Calculated properties

1. La$_4$RhAg$_2$In (R$\bar{3}$m), +1% biaxial strain in the (0001) plane: PBEsol+DMFT electronic heat capacity coefficient γ 11.416 mJ/(mol K²)
2. Rh$_2$Sn$_3$Ge (Fmm2): PBEsol+DMFT electronic heat capacity coefficient γ 6.048 mJ/(mol K²)
3. Ir5Pd (Cmmm): PBEsol+DMFT electronic heat capacity coefficient γ 16.470 mJ/(mol K²)
4. HfPd$_2$In (P4/mmm): PBEsol+DMFT electronic heat capacity coefficient γ 4.740 mJ/(mol K²)
5. Heusler HfPd$_2$Al: PBEsol+DMFT electronic heat capacity coefficient γ 5.360 mJ/(mol K²)
6. Ti$_3$Pd$_{13}$ (P$\bar{6}$m2): PBEsol+DMFT electronic heat capacity coefficient γ 21.82 mJ/(mol K²)
7. Sr$_2$PtCoSi$_2$ (P$\bar{4}$m2), -1.6% biaxial strain in the (001) plane: PBEsol+DMFT electronic heat capacity coefficient γ 6.078 mJ/(mol K²)
8. CoSn, (10$\bar{1}$0)-oriented film, about 10 Å thick: PBEsol+DMFT electronic heat capacity coefficient γ 6.236 mJ/(mol K²)
9. Fe$_4$Zn$_3$, (001)-oriented film, about 10 Å thick ({100} on the underlying cubic axes): PBEsol+DMFT electronic heat capacity coefficient γ 65.072 mJ/(mol K²)
10. HfFeBC (P4/nmm), +1.5% biaxial strain in the (001) plane: PBEsol+DMFT (remark: not the ground state) electronic heat capacity coefficient γ 13.452 mJ/(mol K²)
11. CdRh$_2$Al (Fm$\bar{3}$m): PBEsol+DMFT electronic heat capacity coefficient γ 3.556 mJ/(mol K²)
12. HfTaNbC3 (P-3m1): PBEsol+DMFT electronic heat capacity coefficient γ 4.146 mJ/(mol K²)